* CaPdAu in #74: r2SCAN spectral width of the hyperbolic regime 0.00 eV, mean ε2 over 800–2500 nm (interband only, no Drude term) 40
* Ba4PI2Br in #10: r²SCAN+rVV10 spectral width of the hyperbolic regime 0.00 eV, mean ε2 over 800–2500 nm (interband only, no Drude term) 5.4
* Ag6Zn5Sn in #10: r2SCAN spectral width of the hyperbolic regime 0.00 eV, mean ε2 over 800–2500 nm (interband only, no Drude term) 46
* Hf3ZrAs4 in P3m1: r2SCAN spectral width of the hyperbolic regime 0.00 eV, mean ε2 over 800–2500 nm (interband only, no Drude term) 36
* SrAuZn2Ga in #44: r2SCAN spectral width of the hyperbolic regime 0.00 eV, mean ε2 over 800–2500 nm (interband only, no Drude term) 36
* Y2Pt7Al12 in P-6: r2SCAN spectral width of the hyperbolic regime 0.00 eV, mean ε2 over 800–2500 nm (interband only, no Drude term) 43
* Sr2GaN in #62: r²SCAN+rVV10 spectral width of the hyperbolic regime 0.00 eV, mean ε2 over 800–2500 nm (interband only, no Drude term) 19
* La5PdAg2 in Pbam: r2SCAN spectral width of the hyperbolic regime 0.00 eV, mean ε2 over 800–2500 nm (interband only, no Drude term) 45
* BaSn6Bi2 in C2/m: r²SCAN+rVV10 spectral width of the hyperbolic regime 0.00 eV, mean ε2 over 800–2500 nm (interband only, no Drude term) 47
* Co2SbTe2 in #194: r²SCAN+rVV10 spectral width of the hyperbolic regime 0.00 eV, mean ε2 over 800–2500 nm (interband only, no Drude term) 33
* Cu3ZnGa in #63: r2SCAN spectral width of the hyperbolic regime 0.00 eV, mean ε2 over 800–2500 nm (interband only, no Drude term) 23
* CaMg3Cu8 in #160: r2SCAN spectral width of the hyperbolic regime 0.00 eV, mean ε2 over 800–2500 nm (interband only, no Drude term) 41
* Sc2ZrGa2 in #127: r2SCAN spectral width of the hyperbolic regime 0.00 eV, mean ε2 over 800–2500 nm (interband only, no Drude term) 28
* Ba2ZnN in #62: r²SCAN+rVV10 spectral width of the hyperbolic regime 0.00 eV, mean ε2 over 800–2500 nm (interband only, no Drude term) 11
* Sr2CaPd4In3 in #115: r2SCAN spectral width of the hyperbolic regime 0.00 eV, mean ε2 over 800–2500 nm (interband only, no Drude term) 32
* LaPtGa in Pnma: r2SCAN spectral width of the hyperbolic regime 0.00 eV, mean ε2 over 800–2500 nm (interband only, no Drude term) 50
* Ca4AgAl in #123: r2SCAN spectral width of the hyperbolic regime 0.00 eV, mean ε2 over 800–2500 nm (interband only, no Drude term) 25
* Ni5As4 in #12: r2SCAN spectral width of the hyperbolic regime 0.00 eV, mean ε2 over 800–2500 nm (interband only, no Drude term) 46
* Hf2Pd2Au2InAl in P-4m2: r2SCAN spectral width of the hyperbolic regime 0.00 eV, mean ε2 over 800–2500 nm (interband only, no Drude term) 27
* Ag2Au2Sn in #127: r2SCAN spectral width of the hyperbolic regime 0.00 eV, mean ε2 over 800–2500 nm (interband only, no Drude term) 62
* YMg14Si in #38: r2SCAN spectral width of the hyperbolic regime 0.00 eV, mean ε2 over 800–2500 nm (interband only, no Drude term) 78
* Mg2Au3Ga2 in #12: r2SCAN spectral width of the hyperbolic regime 0.00 eV, mean ε2 over 800–2500 nm (interband only, no Drude term) 39
* YCuGe in #194: r2SCAN spectral width of the hyperbolic regime 0.20 eV, mean ε2 over 800–2500 nm (interband only, no Drude term) 26
* Ca2Ag2Al3 in #12: r2SCAN spectral width of the hyperbolic regime 0.00 eV, mean ε2 over 800–2500 nm (interband only, no Drude term) 38
* Hf2RhAu in #123: r2SCAN spectral width of the hyperbolic regime 0.00 eV, mean ε2 over 800–2500 nm (interband only, no Drude term) 40
* CaAu2Zn2Ga in #164: r2SCAN spectral width of the hyperbolic regime 0.00 eV, mean ε2 over 800–2500 nm (interband only, no Drude term) 33
* NiPd2Zn4 in #139: r2SCAN spectral width of the hyperbolic regime 0.00 eV, mean ε2 over 800–2500 nm (interband only, no Drude term) 24
* Y5Au4In in #123: r2SCAN spectral width of the hyperbolic regime 0.00 eV, mean ε2 over 800–2500 nm (interband only, no Drude term) 29
* Th2AlH4 in I4/mcm: r2SCAN spectral width of the hyperbolic regime 0.00 eV, mean ε2 over 800–2500 nm (interband only, no Drude term) 27
* Mg2NiIn8 in P4/mmm: r2SCAN spectral width of the hyperbolic regime 0.00 eV, mean ε2 over 800–2500 nm (interband only, no Drude term) 74
* LaRh2GaSi in #129: r2SCAN spectral width of the hyperbolic regime 0.00 eV, mean ε2 over 800–2500 nm (interband only, no Drude term) 34
* Ba2Pt2Al in #15: r2SCAN spectral width of the hyperbolic regime 0.00 eV, mean ε2 over 800–2500 nm (interband only, no Drude term) 39